First-principles data

formula; symmetry; theory; result
Cr4Al13Si4; F-43m; r2SCAN; "principal component of the electric field gradient at the chromium site -2.31 ×10²¹ V/m²; quadrupole asymmetry parameter for chromium 0.00; abs(C_Q) for Cr 8.38 MHz; highest-frequency Cr NQR line 4.19 MHz; principal component of the electric field gradient at the silicon site -6.47 ×10²¹ V/m²; quadrupole asymmetry parameter for silicon 0.00"
Ba2Cu3S5; Cmmm, #65; PET-MAD-S 1.6 (machine-learned potential); lowest Γ-point phonon frequency excluding acoustic modes (imaginary reported as negative) 35.69 cm-1